{"compound": "cubic CaSiO3 perovskite", "method": "optPBE-vdW", "volume of the unit cell [Å³]": 47.10, "number of formula units Z": 1}
{"compound": "rutile NbO2", "method": "GGA-PBE", "volume of the unit cell [Å³]": 71.78, "number of atoms in the cell": 6}
{"compound": "hexagonal MoWP2Cl2", "space_group": "P-6m2", "method": "PBE+D3(BJ)", "volume of the unit cell [Å³]": 102.1, "number of formula units Z": 1, "volume per atom [Å³]": 17.02}
{"compound": "cubic manganese silicide Mn3Si", "space_group": "Pm-3n", "method": "HISS", "remark": "doubtful", "volume of the unit cell (Z = 2) [Å³]": 128.1, "volume per atom [Å³]": 16.02}
{"compound": "tetragonal yttrium bismuth oxide Y2BiO2", "space_group": "I4/mmm", "method": "r²SCAN", "volume of the unit cell [Å³]": 201.9, "number of formula units Z": 2, "volume per atom [Å³]": 20.19}
{"compound": "Mg2MoInO6", "space_group": "R3", "method": "HSE", "volume of the unit cell (hexagonal axes) [Å³]": 331.0, "number of formula units Z": 3}
{"compound": "Zr2TiNi9", "space_group": "R-3m", "method": "GGA-PBEsol", "volume of the unit cell (hexagonal axes) [Å³]": 438.1, "number of atoms in the cell": 36}
{"compound": "Ti2SSe3", "space_group": "P3m1", "method": "LDA", "volume of the unit cell [Å³]": 114.7, "number of formula units Z": 1}